DFT-r2SCAN run on Mg6GaGe2 (space group Immm), (013) surface (remark: on (013), next to Ga and Mg) finished: r2SCAN H₂(g) dissociative chemisorption barrier = 0.731 eV, r2SCAN transition-state energy for H₂ dissociation = 0.73 eV
DFT-r2SCAN run on CrB-type tantalum monoboride(010) (remark: on (010), nearest to Ta) finished: r2SCAN H₂(g) dissociative chemisorption barrier = 0.01 eV, adsorption energy ΔE_ads of H₂ dissociated into neighboring fragments, calculated with r2SCAN = -2.07 eV